First-principles data

Sr2MnO3 (C2/m) by CHGNet 0.3.0 (machine-learned potential) (remark: doubtful: it relaxed to a cell whose proportions differ from the given one's by over 8%) -> volume of the unit cell 190.1 Å³, number of atoms in the cell 12
TaNbN2 (#156) by DFT-PBEsol -> volume of the conventional unit cell 51.33 Å³, number of formula units Z 1, volume per atom 12.83 Å³
Ba2CuO2Se (#123) by r2SCAN+rVV10 -> unit cell volume 118.7 Å³, number of atoms in the cell 6
HfTaSnTe6 (#156) by rev-vdW-DF2 -> unit cell volume 267.2 Å³, number of atoms in the cell 9, volume per atom 29.69 Å³
Zr3Ti3CoSe2 (#189) by DFT-PBEsol -> cell volume 151.0 Å³, number of formula units Z 1, volume per atom 16.77 Å³
MnCo2Cr2O8 (#12) by PBE+U -> conventional cell volume 277.7 Å³, number of atoms in the cell 26
Tl2PbPuCl8 (#10) by r2SCAN+rVV10 -> cell volume V 371.8 Å³, number of formula units Z 1
HfZrTi2N2 (#6) by DFT-HSE06 -> conventional cell volume 83.18 Å³, number of atoms in the cell 6, volume per atom 13.86 Å³
Fe2CoGe (#216) by DFT-HSE06 -> volume of the unit cell 193.7 Å³, number of formula units Z 4
TiNb6V4O14 (#15) by r2SCAN+U -> cell volume V (Z = 4) 1118 Å³, volume per atom 11.18 Å³
In3AlGa2P3Sb3 (P31c) by DFT-HSE06 -> unit cell volume (Z = 2) 653.1 Å³, volume per atom 27.21 Å³
RbSbCl6 (#148) by r2SCAN+rVV10 -> volume of the conventional unit cell (hexagonal axes) 657.6 Å³, number of atoms in the cell 24, volume per atom 27.40 Å³
lithium niobate-type MgTiO3 by DFT (LDA) -> unit cell volume (hexagonal axes, Z = 6) 298.3 Å³, volume per atom 9.943 Å³
Li2Mg2S3 (Imm2) by HSE06+D3 -> unit cell volume 263.9 Å³, number of formula units Z 2
Co2MnNb4Se12 (#12) by r2SCAN+rVV10 -> cell volume 808.6 Å³, number of atoms in the cell 38
MgLaInSiO6 (I-4) by DFT-r2SCAN -> unit cell volume (Z = 2) 210.9 Å³, volume per atom 10.55 Å³